{"formula": "BaZnCl4", "sg": "#52", "xc": "r2SCAN+rVV10", "energy above hull [meV/atom]": 0.0, "cohesive energy [eV/atom]": 3.76, "density [g/cm³]": 3.41}
{"formula": "K2ScRuO6", "sg": "Fm-3m", "case": "neutral O vacancy, 40-atom cell", "xc": "mBEEF", "density of states within about 0.4 eV of the Fermi level [states/eV per atom]": 0.484}
{"formula": "RaLaNiRuO6", "sg": "#82", "xc": "r2SCAN+U shifted to the HSE06 gap", "calculated onset above band gap [eV]": 0.06, "onset of direct absorption at 10 per μm [eV]": 2.82, "direct absorption at 589 nm [per μm]": 0.00, "efficiency of an ideal solar cell 0.5 μm thick by direct absorption [%]": 10.9}
{"formula": "La2InSe", "sg": "#63", "xc": "r2SCAN+rVV10", "energy of formation [eV per atom]": -1.43}
{"formula": "Sc3Mn3Al7Si5 (10-11) surface", "sg": "#194", "case": "outermost layer 3 Si, subsurface Sc and, on the other side, outermost layer 4 Al, subsurface Si", "xc": "DFT-r2SCAN", "mean surface energy [J/m²]": 1.66, "mean tensile surface stress averaged over directions [N/m]": 0.9}
{"formula": "Rb3Cu2ZnF9", "sg": "#164", "xc": "DFT-r2SCAN", "net moment [μB per atom]": 0.13}
{"formula": "Co2RhSi2", "sg": "P4/mbm", "xc": "DFT-r2SCAN", "plasma frequency [eV]": 3.94, "rms Fermi velocity [×10⁵ m/s]": 3.26, "resistivity times mean free path [×10⁻¹⁶ Ω m²]": 11.0, "lowest plasma frequency [eV]": 3.40, "highest plasma frequency [eV]": 4.83, "resistivity times mean free path along best axis [×10⁻¹⁶ Ω m²]": 7.56}
{"formula": "beta-Li3BN2", "case": "missing Li atom, 4e site (0.25, 0.51, 0.12)", "xc": "r2SCAN with HSE06 band edges", "remark": "further charges may be stable", "unpaired electrons (charge 0)": 1, "unpaired electrons (charge -1)": 0.00}
{"formula": "CaTaN2", "sg": "#166", "xc": "isotropic Eliashberg theory in r2SCAN", "superconducting temperature by isotropic Eliashberg theory in r2SCAN [K]": 16.0}
{"formula": "Ba3PtO4", "sg": "#139", "xc": "DFT-r2SCAN", "volume [Å³ per atom]": 18.2}
{"formula": "Mg2Al2S3Te2", "sg": "#164", "case": "2D sheet, layer number N = 1", "xc": "HSE06+D3", "mean distance to the nearest neighbour [Å]": 2.420, "height between the outermost atoms [Å]": 12.38, "lattice constant a [Å]": 3.930}
{"formula": "Ba2PdAu4Ga3", "sg": "#115", "xc": "DFT-r2SCAN", "energy of formation [eV per atom]": -0.59}